First-principles data

| compound | symmetry | system | method | result |
|---|---|---|---|---|
| hexagonal FeNi6Rh | P-6m2 | neutral Ni vacancy (site 2 of 2), 24-atom simulation cell | HSE06 hybrid DFT | density of states within about 0.4 eV of the Fermi level 0.247 states/eV per atom; spin polarisation near the Fermi level -12.22 %; net spin moment of the cell 27.37 μB; largest spin moment on one atom 3.454 μB |
| monoclinic Br4OPbV | C2 | - | r2SCAN+U+rVV10 | hole mass (at 8° from a) 2.5 m_e; hole mass (along b) 3.0 m_e; hole mass (at 8° from the normal to the ab plane) 6.2 m_e |